Computed values

Formula & Symmetry & Theory & Result \\
\hline
Ta$_2$MoFe$_6$ & R$\bar{3}$m & r2SCAN & volume of the unit cell (hexagonal axes, Z = 6) 721.4 Å³ \\
Ba$_2$HoTaO$_6$ & I4/m & HSE06 & volume of the unit cell 298.6 Å³; number of formula units Z 2 \\
V$_3$Mn$_2$SbAs$_3$ & P2/m & PBE & volume of the unit cell (Z = 2) 292.7 Å³ \\
BaAlGaPo$_4$ & I222 & r2SCAN+rVV10 & volume of the unit cell 522.3 Å³; number of atoms in the cell 14; volume per atom 37.31 Å³ \\
orthorhombic SiSe$_2$ & - & r2SCAN & volume of the unit cell 366.8 Å³; number of formula units Z 4; volume per atom 30.57 Å³ \\
Ba$_2$Zr$_6$BCl$_{17}$ & I4/m & PBEsol & volume of the unit cell 1291 Å³; number of atoms in the cell 52; volume per atom 24.83 Å³ \\
chalcopyrite AgAlTe$_2$ & - & MS2 & volume of the unit cell 478.7 Å³; number of atoms in the cell 16; volume per atom 29.92 Å³ \\
rutile (TiO$_2$) & - & GFN1-xTB (tight binding) & volume of the unit cell (Z = 2) 55.58 Å³ \\
Ti$_3$Mo$_3$RhCu & R3 & HSE12 & volume of the unit cell (hexagonal axes, Z = 3) 357.1 Å³ \\
Zn2Be7S8 & P-4m2 & r2SCAN & volume of the unit cell (Z = 1) 269.1 Å³ \\
Cu$_2$AlSn & P$\bar{6}$m2 & PBEsol & volume of the unit cell (4 atoms) 66.41 Å³ \\
Pt$_5$TlSi & P4/mmm & r2SCAN & volume of the unit cell 113.8 Å³; number of atoms in the cell 7; volume per atom 16.25 Å³ \\
TiTa$_5$Ge$_3$ & R3 & MS1 & volume of the unit cell (hexagonal axes) 473.7 Å³; number of formula units Z 3 \\
ZnGeP2 & P-4m2 & PBEsol & volume of the unit cell 78.48 Å³; number of formula units Z 1; volume per atom 19.62 Å³ \\
Li5AsO & F-43m & PBE & volume of the unit cell 435.6 Å³; number of formula units Z 4 \\
Mo$_2$MnFe$_3$ & P6$_3$/mmc & r2SCAN & volume of the unit cell 156.1 Å³; number of formula units Z 2; volume per atom 13.01 Å³ \\